{"compound": "VCo4Ga3", "space_group": "I4/mmm", "method": "GGA-PBEsol", "transverse wave speed cT in a polycrystalline solid [km s⁻¹]": 3.078, "Debye temperature (elastic) [K]": 455.1}
{"compound": "Ba2Sr2AsBiO", "space_group": "Imm2", "method": "vdW-DF3-opt2", "transverse wave speed cT in a polycrystalline solid [km s⁻¹]": 1.995, "Debye temperature (elastic) [K]": 207.3}
{"compound": "Sn4ZnPbS2Te4", "space_group": "Cm", "method": "r2SCAN meta-GGA", "transverse wave speed cT in a polycrystalline solid [km s⁻¹]": 1.324, "Debye temperature (elastic) [K]": 139.2}
{"compound": "NaAuHPS4", "space_group": "P1", "method": "GGA-PBEsol", "transverse wave speed cT in a polycrystalline solid [km s⁻¹]": 1.111, "Debye temperature (elastic) [K]": 130.5}
{"compound": "hexagonal Mn3Sn", "method": "GGA-PBEsol", "transverse wave speed cT in a polycrystalline solid [km s⁻¹]": 2.958, "Debye temperature (elastic) [K]": 416.0}
{"compound": "BaAsO3", "space_group": "Fm-3m", "method": "GGA-PBEsol", "transverse wave speed cT in a polycrystalline solid [km s⁻¹]": 3.479, "Debye temperature (elastic) [K]": 491.5}